First-principles data

- α-P3N5 (C2/c, No. 15), positive charge carriers (holes): r2SCAN with spin–orbit coupling thermopower S with 1e+18 carriers/cm³ at 600 K 599 μV K⁻¹, thermopower S with 1e+19 carriers/cm³ at 600 K 402 μV K⁻¹, thermopower S with 1e+20 carriers/cm³ at 600 K 215 μV K⁻¹
- CrNb3S6(0001) surface (P6_322, No. 182), Cr termination above 3 S: r2SCAN vacuum work function 3.2 eV
- BaAg6Cl12 (R-3, No. 148): r2SCAN+rVV10 silver 4d occupation number per atom 9.6, occupied Ag 4d band center relative to the Fermi level -3.07 eV, barium 5p occupation number per atom 6.0, occupied Ba 5p band center relative to the Fermi level -12.33 eV, chlorine 3p occupation number per atom 5.5, occupied Cl 3p band center relative to the Fermi level -2.90 eV
- CsZn2CrBr8 (R-3, No. 148): r2SCAN+U+rVV10 shifted to the HSE06 gap computed onset energy in excess of the band gap Eg 0.07 eV, E_onset (direct absorption, α = 10/μm) 3.13 eV, direct-transition absorption coefficient α(589 nm) 0.00 per μm, ideal solar cell efficiency for a 0.5 μm thick absorber with direct absorption only 13.3 %